Calculations on Fe<sub>3</sub>Cr [Immm, no. 71] with r2SCAN meta-GGA yield a volume of 11.8 Å³/atom. Calculations on a ZrPbTl<sub>2</sub>S<sub>4</sub>(100) slab [C2/c, no. 15] with r2SCAN meta-GGA (remark: may be polar) yield a surface energy of 0.66 J/m2. Calculations on Sn<sub>2</sub>Ru<sub>2</sub>YLa [Cm, no. 8] with r2SCAN meta-GGA yield an elastic constant (C44) of 36.8 GPa, an elastic constant (C55) of 33.3 GPa, an elastic constant (C66) of 51.1 GPa, an elastic constant (C15) of -0.6 GPa, an elastic constant (C25) of 9.7 GPa and an elastic constant (C35) of -18.6 GPa. Calculations on NaAuC2 [P4/mmm] with r2SCAN meta-GGA yield a calculated least direct gap with spin-orbit coupling of 1.28 eV. Calculations on Sn<sub>2</sub>Cd<sub>2</sub>Sb<sub>3</sub>P [C2, no. 5] with GW (G₀W₀@HSE06) yield a calculated band gap of 0.36 eV. Calculations on calcium hydride bromide (CaHBr) [P4/nmm, no. 129] (at 600 K) with r2SCAN+rVV10 yield a median speed (heat carriers along the best direction) of 2.0 km/s and a median lifetime (heat carriers along the best direction) of 2.8 ps. Calculations on holes in Zn2Al2S5 [P21] with r2SCAN with spin–orbit coupling yield a Seebeck coefficient at 600 K (doping 1e+18 per cm³) of 706 μV/K, a Seebeck coefficient at 600 K (doping 1e+19 per cm³) of 508 μV/K, a Seebeck coefficient at 600 K (doping 1e+20 per cm³) of 313 μV/K and a Seebeck coefficient at 600 K (doping 1e+21 per cm³) of 142 μV/K. With r2SCAN+rVV10, we obtain for PdNiSe<sub>4</sub> [P2/m, no. 10] a states at the Fermi level per eV per atom of its element (Ni 3d) of 0.55, a states at the Fermi level per eV per atom of its element (Pd 4d) of 0.30 and a states at the Fermi level per eV per atom of its element (Se 4p) of 0.39. Calculations on a Pt<sub>2</sub>TaSe<sub>3</sub>Te<sub>3</sub>(010) slab [Cm, no. 8] (5.8 Å film) with GGA-PBEsol yield a surface energy of 0.61 J/m2. With r2SCAN meta-GGA, we obtain for SnC<sub>9</sub>Si<sub>2</sub> [P-4m2, no. 115] (+1.2% uniaxial strain along [110]) a density of states within about 0.4 eV of the Fermi level of 0.035 states/eV per atom, an energy relative to the unstrained cell of 1.501 meV/atom and a uniaxial stress, positive in tension of 4.869 GPa. With r2SCAN meta-GGA, we obtain for Ru<sub>2</sub>NbTaLi<sub>2</sub>Si<sub>2</sub> [P-4m2, no. 115] a mean electron effective mass of 0.35 m_e. Calculations on amorphous Al<sub>0.64</sub>Si<sub>0.36</sub>O<sub>x</sub> with a learned potential yield a density of 2.620 g/cm³, a number density of 77.935 atoms/nm³ and a mean coordination of the cations of 4.238. Calculations on Bi<sub>3</sub>SbTe<sub>2</sub> [P3m1, no. 156] with r2SCAN+rVV10 yield a shear modulus of 21 GPa and a Young's modulus of 52 GPa. With Boltzmann equation in r2SCAN+rVV10, we obtain for Ru2NbIn [Fm-3m] (temperature: 300) (remark: without scattering by electrons) a mean lattice thermal conductivity in r2SCAN with dispersion forces at 300 K of 21.5 W/(m K), a lattice thermal conductivity in its worst direction at 300 K by the Boltzmann equation in r2SCAN of 21.48 W/(m K) and a ratio of the best direction's lattice thermal conductivity to the worst's at 300 K by the Boltzmann equation in r2SCAN of 1.00. With HSE06 hybrid DFT, we obtain for Se<sub>Zn</sub> in ordered ZnTe<sub>0.2</sub>Se<sub>0.8</sub> [I-4m2, no. 119] (site 4e at 0 0 0.19) a transition level above valence band (+2/+1) of 0.05 eV, a transition level below conduction band (+2/+1) of 2.02 eV, a transition level above valence band (+1/0) of 0.30 eV, a transition level below conduction band (+1/0) of 1.77 eV, a transition level above valence band (0/-2) of 1.68 eV and a transition level below conduction band (0/-2) of 0.39 eV. Calculations on SrCaAu2Bi2 [P3m1] (1 + 1 superlattice) with WC (remark: doubtful: it includes the strain energy of another functional's geometry) yield a formation energy of -0.71 eV/atom. With r2SCAN+rVV10, we obtain for tetragonal In(101) grown on cubic CdSe(110) a shortest distance across of 2.76 Å and an interface dipole of -0.840 eV. Calculations on CuSmCaO<sub>3</sub>Cl [P4/nmm, no. 129] with r2SCAN meta-GGA yield a mean electron effective mass of 1.10 m_e. Calculations on N<sub>P</sub> in iridium diphosphide (IrP<sub>2</sub>) [P2<sub>1</sub>/c, no. 14] (site 4e at 0.17 0.12 0.81, in the growth that favours it most) with r2SCAN with HSE06 band edges yield a formation energy with Fermi level at valence band top (charge 0) of 2.48 eV, a formation energy with Fermi level at valence band top (charge -1) of 3.77 eV and a formation energy with Fermi level at valence band top (charge -2) of 5.14 eV. Calculations on orthorhombic Cu<sub>3</sub>Sn(001) grown on monoclinic Al<sub>2</sub>O<sub>3</sub>(100) with r2SCAN+rVV10 (remark: this method failed a lab check: work of separation) yield a work of separation of 0.39 J/m². With r2SCAN with spin–orbit coupling, we obtain for hole carriers in V<sub>2</sub>Bi<sub>4</sub>O<sub>11</sub> [Cm, no. 8] a Seebeck coefficient at 600 K (doping 1e+18 per cm³) of 692 μV/K, a Seebeck coefficient at 600 K (doping 1e+19 per cm³) of 494 μV/K, a Seebeck coefficient at 600 K (doping 1e+20 per cm³) of 297 μV/K and a Seebeck coefficient at 600 K (doping 1e+21 per cm³) of 114 μV/K. With r2SCAN's bands fitted to HSE06's (with spin-orbit coupling), we obtain for Li2LaScHg2Sb4 [P-3m1] (temperature: 300, bands: hse06, doping: 20) a band gap of the bands used, in HSE06 with spin-orbit coupling, negative for an overlap of 0.02 eV. With r2SCAN meta-GGA, we obtain for a neutral Mn-on-Ta antisite in TaMnPt2 [P4/mmm] (32-atom cell) a mean outward shift of the defect site's first shell of neighbours of 0.011 Å and a largest shift of a host atom of 0.044 Å. With r2SCAN meta-GGA, we obtain for Zn<sub>4</sub>CoY [Pmma, no. 51] a states at the Fermi level of 0.47 per eV per atom. Calculations on PtRhTe3 [R-3m] with r2SCAN+rVV10 yield an elastic constant (C11) of 123 GPa, an elastic constant (C12) of 66.6 GPa, an elastic constant (C13) of 40.9 GPa, an elastic constant (C33) of 65.5 GPa, an elastic constant (C44) of 25.2 GPa and an elastic constant (C14) of 12.2 GPa. Calculations on In<sub>2</sub>Cu<sub>3</sub>Pt<sub>3</sub> [Pmmm, no. 47] with r2SCAN meta-GGA yield a states at the Fermi level per eV per atom of its element (Pt 5d) of 0.20, a states at the Fermi level per eV per atom of its element (Cu 3d) of 0.11, a states at the Fermi level per eV per atom of its element (In 5s) of 0.042 and a states at the Fermi level per eV per atom of its element (In 5p) of 0.29. Calculations on NbTi<sub>8</sub> [I4/mmm, no. 139] with r2SCAN meta-GGA yield a shear modulus of 31.8 GPa, a Young's modulus of 87.6 GPa, a Poisson ratio of 0.38, a density of 5.04 g/cm³, a hydrostatic bulk modulus of 118 GPa and a universal anisotropy index of 4.3. With r2SCAN meta-GGA, we obtain for the (001) surface of AlVO4 [C2/m] (18.1 Å film) a surface ionization energy of 7.40 eV. With r2SCAN+U shifted to the HSE06 gap, we obtain for AlNiMg<sub>30</sub>O<sub>32</sub> [P4/mmm, no. 123] a calculated onset above band gap of 3.07 eV, an onset of direct absorption at 10 per μm of 6.78 eV, a direct absorption at 589 nm of 0.00 per μm and an efficiency of an ideal solar cell 0.5 μm thick by direct absorption of 0.4 %. Calculations on Mn<sub>17</sub>ZrY [P1, no. 1] with r2SCAN meta-GGA yield a formation energy of 0.00 eV/atom. With r2SCAN meta-GGA, we obtain for LaIr2O6 [P-31m] a largest spin moment within a sphere of 0.63 μB. With r2SCAN meta-GGA, we obtain for ZnCu<sub>3</sub>Zr<sub>8</sub> [P4/mmm, no. 123] a unscreened plasma energy of free electrons of 3.47 eV, a least unscreened plasma energy over polarisations of 2.79 eV, a lowest plasmon of 15.65 eV, a plasmonic quality −ε1/ε2 at 633 nm of 0.02, a sunlight absorbed by an opaque piece of 39 % and a daylight through a 10 nm film of 19 %.